DFT results

| formula | symmetry | functional | result |
|---|---|---|---|
| perovskite ZrLaO₂N | - | r2SCAN | Froehlich coupling parameter of the electron polaron 1.65; polaron binding energy for electrons 117 meV; m*_pol (electron) 0.82 m0; mean polar LO phonon energy 70 meV |
| trigonal RbGeIO₆ | #149 | r2SCAN | Froehlich coupling parameter of the electron polaron 2.89; polaron binding energy for electrons 149 meV; m*_pol (electron) 1.2 m0; mean polar LO phonon energy 50 meV |
| orthorhombic SiSe₂ | - | r2SCAN+rVV10 and r2SCAN | Froehlich coupling parameter of the electron polaron 0.522; polaron binding energy for electrons 28 meV; m*_pol (electron) 0.73 m0; Fröhlich α (holes) 0.679; hole polaron binding energy 36 meV; m* (hole polaron) 1.5 m0 |
| TbAgTe2 | P-421m | r2SCAN+rVV10 and r2SCAN | Froehlich coupling parameter of the electron polaron 0.750; polaron binding energy for electrons 14 meV; m*_pol (electron) 0.41 m0; Fröhlich α (holes) 0.802; hole polaron binding energy 15 meV; m* (hole polaron) 0.48 m0 |